DFT results

formula & space group & theory & result \\
\hline
monoclinic Hg$_8$S$_6$TeSe & Pm & HSE06 & unit cell volume 438.8 Å³; number of atoms in the cell 16; volume per atom 27.43 Å³ \\
hexagonal Ti$_5$Nb & P-62m & r2SCAN & unit cell volume 310.1 Å³; number of formula units Z 3; volume per atom 17.23 Å³ \\
orthorhombic Ag$_2$Al & Cmcm & r2SCAN & unit cell volume 197.1 Å³; number of atoms in the cell 12 \\
Ca2PdH4 & I4/mmm & r2SCAN & unit cell volume (Z = 2) 174.2 Å³ \\
monoclinic In$_5$AlAs$_2$Sb$_4$ & Pm & PBE+D3 & unit cell volume (12 atoms) 390.1 Å³ \\
tetragonal ScBeGe & I4$_1$md & r2SCAN & unit cell volume 187.9 Å³; number of formula units Z 4 \\
tetragonal SrAu$_2$Ga$_2$ & P4/nmm & r2SCAN & unit cell volume (Z = 2) 213.8 Å³; volume per atom 21.38 Å³ \\
trigonal Li$_3$Co$_2$CrO$_6$ & P-3m1 & r2SCAN+U & unit cell volume 98.40 Å³; number of atoms in the cell 12; volume per atom 8.200 Å³ \\
cubic palladium ditelluride & Pa-3 & rVV10 & unit cell volume 310.3 Å³; number of formula units Z 4; volume per atom 25.86 Å³ \\
orthorhombic ordered AlP$_{0.5}$Sb$_{0.5}$ & Pmc2$_1$ & PBEsol & unit cell volume 196.0 Å³; number of atoms in the cell 8 \\
hexagonal TlCuSe & P6$_3$/mmc & PBEsol & unit cell volume 136.4 Å³; number of atoms in the cell 6 \\
monoclinic BiIn$_3$S$_6$ & P2$_1$/m & r2SCAN+rVV10 & unit cell volume (20 atoms) 461.2 Å³ \\
monoclinic ordered Ti$_2$Te$_{2.5}$S$_{0.5}$ & C2/m & r2SCAN & unit cell volume 470.8 Å³; number of atoms in the cell 20 \\
cubic MgAg$_4$Sn & F-43m & r2SCAN & unit cell volume 469.3 Å³; number of formula units Z 4; volume per atom 19.56 Å³ \\
rhombohedral ordered MgSe$_{0.75}$Te$_{0.25}$ & R3m & PBEsol & unit cell volume (hexagonal axes, 24 atoms) 668.0 Å³ \\
C & Fd-3m & LDA & unit cell volume 44.04 Å³; number of atoms in the cell 8 \\